{"compound": "BaFe2P2", "space_group": "I4/mmm", "method": "DFT-r2SCAN", "field gradient Vzz (P) [×10²¹ V/m²]": 0.31, "field gradient's asymmetry (P)": 0.66}
{"compound": "Rh₄BiGd₃O₁₄", "space_group": "R3̄m", "method": "DFT-r2SCAN", "field gradient Vzz (Gd) [×10²¹ V/m²]": -22.9, "field gradient's asymmetry (Gd)": 0.12, "quadrupole coupling size (Gd) [MHz]": 703, "highest NQR line (Gd) [MHz]": 353, "field gradient Vzz (Bi) [×10²¹ V/m²]": -8.34, "field gradient's asymmetry (Bi)": 0.00}
{"compound": "CaRhGa6", "space_group": "P4/mmm", "method": "DFT-r2SCAN", "field gradient Vzz (Ca) [×10²¹ V/m²]": 1.87, "field gradient's asymmetry (Ca)": 0.00, "quadrupole coupling size (Ca) [MHz]": 1.84, "highest NQR line (Ca) [MHz]": 0.395, "field gradient Vzz (Rh) [×10²¹ V/m²]": 0.03}
{"compound": "Li3YBr6", "space_group": "C2", "method": "r2SCAN+rVV10", "field gradient Vzz (Y) [×10²¹ V/m²]": 1.25, "field gradient's asymmetry (Y)": 0.42}
{"compound": "CrSr₂O₅", "space_group": "C2/m", "method": "DFT-r2SCAN", "field gradient Vzz (Cr) [×10²¹ V/m²]": -1.43, "field gradient's asymmetry (Cr)": 0.08, "quadrupole coupling size (Cr) [MHz]": 5.19, "highest NQR line (Cr) [MHz]": 2.60}
{"compound": "Ca5Si2Te2", "space_group": "Cmce", "method": "r2SCAN+rVV10", "field gradient Vzz (Si) [×10²¹ V/m²]": 4.49, "field gradient's asymmetry (Si)": 0.03, "field gradient Vzz (Te) [×10²¹ V/m²]": 5.23, "field gradient's asymmetry (Te)": 0.84}
{"compound": "CsRbGeSe2S", "space_group": "C2/m", "method": "r2SCAN+rVV10", "field gradient Vzz (S) [×10²¹ V/m²]": -14.6, "field gradient's asymmetry (S)": 0.52, "quadrupole coupling size (S) [MHz]": 24.5, "highest NQR line (S) [MHz]": 12.8}
{"compound": "BePt₂Lu", "space_group": "Cmcm", "method": "DFT-r2SCAN", "field gradient Vzz (Lu) [×10²¹ V/m²]": 7.99, "field gradient's asymmetry (Lu)": 0.90, "quadrupole coupling size (Lu) [MHz]": 674, "highest NQR line (Lu) [MHz]": 132, "field gradient Vzz (Be) [×10²¹ V/m²]": -0.30, "field gradient's asymmetry (Be)": 0.08}
{"compound": "PdRbPS₄", "space_group": "I4/mcm", "method": "r2SCAN+rVV10", "field gradient Vzz (Rb) [×10²¹ V/m²]": 3.37, "field gradient's asymmetry (Rb)": 0.00, "quadrupole coupling size (Rb) [MHz]": 10.9, "highest NQR line (Rb) [MHz]": 5.45, "field gradient Vzz (P) [×10²¹ V/m²]": -1.43, "field gradient's asymmetry (P)": 0.00}
{"compound": "IrFeBr₆", "space_group": "P3̄1c", "method": "r2SCAN+U+rVV10", "field gradient Vzz (Fe) [×10²¹ V/m²]": 0.67, "field gradient's asymmetry (Fe)": 0.00, "field gradient Vzz (Br) [×10²¹ V/m²]": -35.0, "field gradient's asymmetry (Br)": 0.79, "quadrupole coupling size (Br) [MHz]": 261, "highest NQR line (Br) [MHz]": 144}
{"compound": "C₁₃H₁₆FN₅O₂S₂", "space_group": "P1̄", "method": "r2SCAN+rVV10", "field gradient Vzz (F) [×10²¹ V/m²]": 27.4, "field gradient's asymmetry (F)": 0.22}
{"compound": "Au₄MnMg", "space_group": "P4/mmm", "method": "DFT-r2SCAN", "field gradient Vzz (Mg) [×10²¹ V/m²]": 0.21, "field gradient's asymmetry (Mg)": 0.00, "quadrupole coupling size (Mg) [MHz]": 0.995, "highest NQR line (Mg) [MHz]": 0.298}